Within GGA-PBEsol, Ga7NP3As3 (space group R3m) is found to have a unit cell volume (hexagonal axes, Z = 3) of 836.3 Å³ and a volume per atom of 19.91 Å³.
Ag2 Al1 In1 S3 Se1 (space group P1) was studied in SevenNet-0+D3(BJ) (machine-learned potential), where its unit cell volume equals 186.9 Å³ and its number of formula units Z equals 1.
Within PET-MAD-S 1.6 (machine-learned potential), Sc1 W5 (space group Cmmm) is found to have a unit cell volume of 197.5 Å³ and a number of formula units Z of 2.
Within r²SCAN, NaNbO2 (space group P63/mmc) is found to have a unit cell volume of 86.96 Å³ and a number of formula units Z of 2.
Within r2SCAN+SOC, stannic oxide (SnO2) (space group P42/nmc) is found to have a unit cell volume of 68.40 Å³ and a number of atoms in the cell of 6.
S6 Sc3 Y2 (space group C2/m) was studied in r2SCAN+rVV10, where its unit cell volume (22 atoms) equals 450.1 Å³.
Ta2SSe3 (space group R3m) was studied in PBE+D3(BJ), where its unit cell volume (hexagonal axes) equals 740.8 Å³ and its number of atoms in the cell equals 36.
Cs2 N12 Zn1 (space group Pca21) was studied in r²SCAN, where its unit cell volume equals 1102 Å³, its number of atoms in the cell equals 60 and its volume per atom equals 18.36 Å³.
Within GGA-PBEsol, rock-salt ScN (space group Fm-3m) is found to have a unit cell volume of 89.41 Å³ and a number of atoms in the cell of 8.
Within r²SCAN, B4AlSb2PAs2 (space group Imm2) is found to have a unit cell volume (20 atoms) of 335.2 Å³.
Cu4Ge (space group P4/nbm) was studied in PBEsol+SOC (remark: doubtful: it relaxed to a cell whose proportions differ from the given one's by over 8%), where its unit cell volume equals 131.6 Å³ and its number of atoms in the cell equals 10.
MgRuAl (space group Amm2) was studied in HISS, where its unit cell volume equals 175.2 Å³ and its number of formula units Z equals 4.